Computed values

formula & symmetry & theory & result \\
\hline
KAuSe$_{2}$ & P4/mbm, #127 & r2SCAN & volume of the unit cell 223.4 Å³; number of formula units Z 2 \\
Hf$_{2}$TiO$_{6}$ & P-3m1, #164 & vdW-DF-cx & volume of the unit cell 118.9 Å³; number of formula units Z 1 \\
Ga$_{3}$SbN$_{4}$ & P-43m, #215 & GFN1-xTB (tight binding) & unit cell volume (8 atoms) 108.6 Å³ \\
Nb$_{2}$Mo$_{2}$WAl & Cm, #8 & PBEsol & cell volume (12 atoms) 193.1 Å³ \\
cubic HfO2 & Fm-3m & SevenNet-l3i5+D3(BJ) (machine-learned potential) & volume of the unit cell (12 atoms) 128.9 Å³; volume per atom 10.74 Å³ \\
Zn$_{4}$SeS$_{3}$ & P-43m, #215 & rev-vdW-DF2 & cell volume V 166.7 Å³; number of formula units Z 1 \\
NiTeS & P3m1, #156 & rVV10 & unit cell volume 58.84 Å³; number of atoms in the cell 3 \\
SrCaCu$_{2}$Ga$_{2}$ & P-3m1, #164 & PBEsol & volume of the unit cell 126.5 Å³; number of formula units Z 1; volume per atom 21.08 Å³ \\
Ge$_{5}$S$_{2}$Se$_{3}$ & R-3m, #166 & LDA & unit-cell volume (hexagonal axes) 600.1 Å³; number of formula units Z 3 \\
PdNi$_{2}$Si$_{2}$ & I4/mmm, #139 & r2SCAN & conventional cell volume 129.8 Å³; number of atoms in the cell 10 \\
SrCaS$_{4}$ & P2/c, #13 & PBEsol & conventional cell volume 285.0 Å³; number of formula units Z 2 \\
Na$_{2}$AcNpO$_{6}$ & P2$_{1}$/c, #14 & r2SCAN & cell volume 301.0 Å³; number of formula units Z 2 \\
potassium germyl (KGeH$_{3}$) & Cm, #8 & r2SCAN+rVV10 & cell volume 175.1 Å³; number of atoms in the cell 10 \\
double perovskite cesium sodium iron chloride & Fm-3m, #225 & r2SCAN+D3 & volume of the conventional unit cell 1088 Å³; number of formula units Z 4; volume per atom 27.19 Å³ \\
Fe2Ni3Pt & C2/m & r2SCAN & unit cell volume 286.8 Å³; number of atoms in the cell 24 \\
orthorhombic ruthenium diboride & - & PBEsol & unit cell volume 53.04 Å³; number of formula units Z 2 \\
FeIn(BO$_{3}$)$_{2}$ & R-3, #148 & r2SCAN+U & cell volume (hexagonal axes) 292.2 Å³; number of formula units Z 3; volume per atom 9.740 Å³ \\
ZnInAl$_{3}$ & Cm, #8 & HSE06 & conventional cell volume 195.8 Å³; number of formula units Z 2 \\
RuNiCu$_{2}$Al$_{4}$ & Pmmm, #47 & SevenNet-l3i5 (machine-learned potential) & conventional cell volume 105.1 Å³; number of formula units Z 1 \\
Cu2P & Fm-3m & OFR2 & unit cell volume (Z = 4) 160.3 Å³ \\
Sc2VIr5C2 & P4/mbm & PBE & unit cell volume 269.8 Å³; number of formula units Z 2 \\
Ba$_{2}$SrSi$_{6}$ & P6/mmm, #191 & r2SCAN & volume of the conventional unit cell 219.6 Å³; number of formula units Z 1 \\
Sr$_{2}$La$_{2}$O$_{5}$ & C2/m, #12 & r2SCAN & unit cell volume 638.3 Å³; number of formula units Z 4; volume per atom 17.73 Å³ \\
NaCl-type barium oxide & - & r2SCAN+rVV10 & unit-cell volume (8 atoms) 168.3 Å³ \\
Y$_{4}$AgAl$_{3}$ & Pmmm, #47 & PBEsol & unit-cell volume 183.1 Å³; number of atoms in the cell 8; volume per atom 22.88 Å³ \\
KNa2SbS4 & I-42m & SevenNet-l3i5 (machine-learned potential) & volume of the conventional unit cell (16 atoms) 416.3 Å³; volume per atom 26.02 Å³ \\
KP$_3$Zn$_4$ & R$\bar{3}$m, No. 166 & r2SCAN & volume of the unit cell (hexagonal axes) 478.1 Å³; number of formula units Z 3 \\
Ti$_{3}$Ge & I-4, #82 & r2SCAN & unit-cell volume (Z = 8) 535.7 Å³; volume per atom 16.74 Å³ \\
LaAuCdAs$_{2}$ & P3m1, #156 & HSE06 & unit-cell volume (5 atoms) 122.3 Å³ \\
MnAu6Cd & C2/m & PBEsol & conventional cell volume (16 atoms) 270.1 Å³; volume per atom 16.88 Å³ \\
TaWMoAl & F-43m, #216 & SevenNet-l3i5 (machine-learned potential) & unit cell volume 255.5 Å³; number of formula units Z 4 \\
Ti2RhNi & P4/mmm & PET-OMat-S (machine-learned potential) & unit cell volume 57.01 Å³; number of atoms in the cell 4 \\